LaTi2GaC (P4/mmm) was studied in HSE06 (remark: doubtful), where its lowest zone-center optical phonon frequency (negative if imaginary) equals -127.9 cm⁻¹.

BiCaAsO6 (P312, trigonal) was studied in r²SCAN, where its lowest zone-center optical phonon frequency (negative if imaginary) equals 106.5 cm⁻¹, its ⟨ε∞⟩ equals 3.954, its static refractive index n(0) averaged over directions equals 1.988 and its double refraction (ne − no) equals -0.320.

Within HSEsol, NbNiCuIn intermetallic (F-43m, cubic) is found to have a lowest zone-center optical phonon frequency (negative if imaginary) of 144.7 cm⁻¹.

Within PBEsol, zinc aluminum telluride (ZnAl2Te4) (I-4, tetragonal) is found to have a lowest zone-center optical phonon frequency (negative if imaginary) of 60.09 cm⁻¹, an orientation-averaged phonon thermal conductivity at 300 K of 4.516 W/m-K, a κ_lat ⊥ c at 300 K of 4.365 W/m-K, a phonon thermal conductivity along the c-axis at 300 K of 4.817 W/m-K and an average lattice thermal conductivity of the isotopically pure crystal at 300 K of 4.638 W/m-K.

strontium sulfide (SrS3) (Aea2, orthorhombic) (on the lattice of BaS3) was studied in r²SCAN, where its lowest zone-center optical phonon frequency (negative if imaginary) equals 20.55 cm⁻¹.

ordered ZnCl1.5Br0.5 (Pmm2, orthorhombic) was studied in HSE06+D3(BJ), where its lowest zone-center optical phonon frequency (negative if imaginary) equals 35.98 cm⁻¹.

Hg4Pb2STe5 (P3m1, trigonal) (on the lattice of Cd2Hg4STe5) was studied in PET-OMAD-S (machine-learned potential), where its lowest zone-center optical phonon frequency (negative if imaginary) equals -27.00 cm⁻¹.

Ca2Ba2P2O (I4/mmm, tetragonal) was studied in PBEsol, where its lowest zone-center optical phonon frequency (negative if imaginary) equals 71.21 cm⁻¹, its orientation-averaged phonon thermal conductivity at 300 K equals 3.883 W/m-K, its κ_lat ⊥ c at 300 K equals 4.630 W/m-K, its phonon thermal conductivity along the c-axis at 300 K equals 2.390 W/m-K and its average lattice thermal conductivity of the isotopically pure crystal at 300 K equals 3.910 W/m-K.

Within rigid-ion Morse (force field), Sr2Si3GeO10 (P-1, triclinic) is found to have a lowest zone-center optical phonon frequency (negative if imaginary) of 68.85 cm⁻¹.

Within PBEsol, InBNP (R3m, rhombohedral) (at 15 GPa) is found to have a lowest zone-center optical phonon frequency (negative if imaginary) of 129.6 cm⁻¹, an orientation-averaged phonon thermal conductivity at 300 K of 95.55 W/m-K, a κ_lat ⊥ c at 300 K of 114.0 W/m-K, a phonon thermal conductivity along the c-axis at 300 K of 58.74 W/m-K and an average lattice thermal conductivity of the isotopically pure crystal at 300 K of 97.84 W/m-K.

Sn4SSeTe2 (R-3m, rhombohedral) (at 3 GPa) was studied in PBEsol, where its lowest zone-center optical phonon frequency (negative if imaginary) equals 51.99 cm⁻¹.

RbPF6 (C2/m, monoclinic) was studied in PBEsol, where its lowest zone-center optical phonon frequency (negative if imaginary) equals 34.17 cm⁻¹.

Within PET-OMat-S (machine-learned potential), yttrium chromium oxide (YCrO3) (R-3c, rhombohedral) (on the lattice of LaCrO3) is found to have a lowest zone-center optical phonon frequency (negative if imaginary) of -137.5 cm⁻¹.

magnesium zirconium nitride (MgZr3N) (Pmmm, orthorhombic) was studied in HSE06, where its lowest zone-center optical phonon frequency (negative if imaginary) equals 148.6 cm⁻¹.

Within PET-OMAD-S (machine-learned potential), CaRh2GeP (I4mm) is found to have a lowest zone-center optical phonon frequency (negative if imaginary) of 139.6 cm⁻¹.

CuAgBi intermetallic (P63mc, hexagonal) (on the lattice of CuInBi) was studied in r²SCAN, where its lowest zone-center optical phonon frequency (negative if imaginary) equals 22.92 cm⁻¹.

Within AM05, LiTiRhPb (F-43m) (+1% uniaxial strain along [001]) is found to have a lowest zone-center optical phonon frequency (negative if imaginary) of 159.8 cm⁻¹, a ⟨ε∞⟩ of 22.75 and a static refractive index n(0) averaged over directions of 4.770.

CsHF (C2/m, monoclinic) (at 1.5 GPa) was studied in SOGGA, where its lowest zone-center optical phonon frequency (negative if imaginary) equals 35.33 cm⁻¹, its ⟨ε∞⟩ equals 2.420 and its static refractive index n(0) averaged over directions equals 1.556.

hafnium zirconium titanium nitride (Hf2ZrTi3N6) (C2/m, monoclinic) (at 6 GPa) was studied in PET-OMat-S (machine-learned potential), where its lowest zone-center optical phonon frequency (negative if imaginary) equals 93.49 cm⁻¹.

Within PET-OMat-S (machine-learned potential), half-Heusler PtMgSb is found to have a lowest zone-center optical phonon frequency (negative if imaginary) of 122.9 cm⁻¹.

RbBeP (P-6m2) (on the lattice of RbBeAs) was studied in r²SCAN, where its lowest zone-center optical phonon frequency (negative if imaginary) equals 98.94 cm⁻¹.

WRhNi2 (P4/mmm) was studied in PET-OMat-S (machine-learned potential), where its lowest zone-center optical phonon frequency (negative if imaginary) equals 102.2 cm⁻¹.

Nb2Pd intermetallic (P4/nmm, tetragonal) was studied in PBEsol, where its lowest zone-center optical phonon frequency (negative if imaginary) equals 70.48 cm⁻¹.

bismuth silver gallium sulfide (BiAg2GaS4) (I-4, tetragonal) was studied in MACE-MPA-0 (machine-learned potential), where its lowest zone-center optical phonon frequency (negative if imaginary) equals 24.81 cm⁻¹.

ordered ZnTe0.25Se0.75 (Pm-3m, cubic) was studied in PET-OMat-S (machine-learned potential), where its lowest zone-center optical phonon frequency (negative if imaginary) equals -71.59 cm⁻¹.

titanium tantalum antimonide (Ti5TaSb2) (P-4m2, tetragonal) was studied in PBEsol, where its lowest zone-center optical phonon frequency (negative if imaginary) equals 85.42 cm⁻¹.

Within PBEsol, Sc2CS (I-42d, tetragonal) is found to have a lowest zone-center optical phonon frequency (negative if imaginary) of 89.36 cm⁻¹.

Within PBEsol, CoPt4 intermetallic (I4/mmm, tetragonal) is found to have a lowest zone-center optical phonon frequency (negative if imaginary) of 70.40 cm⁻¹.

BaMgAg2 intermetallic (R-3m, rhombohedral) was studied in HSE06, where its lowest zone-center optical phonon frequency (negative if imaginary) equals 60.88 cm⁻¹.

PdNiF6 (R-3) (+1.5% shear strain between [0001] and [11-20]) was studied in MACE-MPA-0 (machine-learned potential), where its lowest zone-center optical phonon frequency (negative if imaginary) equals 121.0 cm⁻¹.

rubidium thallium chloride (Rb3TlCl4) (I4/mmm, tetragonal) (+3% biaxial strain in the (100) plane, other dimensions held) was studied in PBEsol, where its lowest zone-center optical phonon frequency (negative if imaginary) equals -41.72 cm⁻¹, its ⟨ε∞⟩ equals 2.774 and its static refractive index n(0) averaged over directions equals 1.665.

HfSeH2 (R3m, rhombohedral) (-1.5% biaxial strain in the (0001) plane) was studied in r²SCAN, where its lowest zone-center optical phonon frequency (negative if imaginary) equals 174.1 cm⁻¹.